Calculated properties

[r²SCAN] Mg₂Zr₂Ag [#139]: unscreened plasma energy of free electrons = 4.45 eV, least unscreened plasma energy over polarisations = 3.63 eV, lowest plasmon = 11.00 eV, plasmonic quality −ε1/ε2 at 633 nm = 0.46, sunlight absorbed by an opaque piece = 35 %, daylight through a 10 nm film = 21 %
[HSE06 with spin–orbit coupling] GaAl₂Sb₃ [#9]: undoped Seebeck coefficient with scattering by density of states (900 K) = 453 μV/K
[r²SCAN] AgAl6 [R-3]: interband ε2 (3 eV) = 10, interband ε2 (5 eV) = 2.0
[r2SCAN+rVV10] CsNdS2 [R-3m] (remark: 4f levels left out): energy above hull = 0.0 meV/atom, density = 4.59 g/cm³
[r2SCAN+U] NaMoH₂F₈ [#66]: quadrupole coupling size (Mo) = 7.80 MHz, highest NQR line (Mo) = 2.17 MHz, field gradient Vzz (H) = 3.51 ×10²¹ V/m², field gradient's asymmetry (H) = 0.01, quadrupole coupling size (H) = 0.243 MHz, highest NQR line (H) = 0.183 MHz
[r²SCAN] ordered Cd₀.₇₅Hg₀.₂₅Se [#221]: volume = 23.2 Å³/atom
[r²SCAN] SrPt₂In₂ [#12]: interband ε2 (3 eV) = 6.2, interband ε2 (5 eV) = 4.9
[PBEsol] EuRhGe₃ [#107]: net moment = 1.34 μB/atom
[r2SCAN+rVV10] Cu2TcCl6 [R-3]: mean electron mass = 3.40 m_e
[PBE0] quartz (silicon dioxide) [#154], defect pair of fluorine substituting for oxygen and carbon substituting for oxygen (F(O)–C(O)) (remark: C_O–F_O(0) has rearranged away from the named sites; C_O–F_O(-1) has rearranged away from the named sites): transition level above valence band (0/-1) = 4.84 eV
[BLYP] natalyite (NaVSi₂O₆) (remark: in its own antiferromagnetic order): net moment = 0.00 μB/atom
[PBE0] BN (boron nitride) [#216], defect pair of a vacancy on the boron sublattice and beryllium substituting for boron (V(B)–Be(B)) (remark: Be_B–v_B(-3) may not be converged; Be_B–v_B can rearrange into a lower defect): transition level above valence band (-2/-3) = 3.74 eV
[HSE06] ordered Hg₀.₅Cd₀.₅Te₀.₂S₀.₈ [#82]: computed band gap = 0.97 eV
[r²SCAN] BaSrAu2Ga2 [P-3m1]: absorption of a small sphere in water (400 to 700 nm) = 42 μm²/μm³, absorption of a small sphere in water (700 to 1350 nm) = 7.8 μm²/μm³
[r²SCAN] ThCo₂Sn₂ [#129]: largest atomic moment = 1.35 μB, magnetisation = 0.00 T, size of the spin polarisation at Fermi level = 0.00 %
[PBEsol] HfAuAl [#216]: lowest optical phonon at the zone centre (negative if imaginary) = 163.1 cm⁻¹, birefringence (extraordinary less ordinary index) = 0.000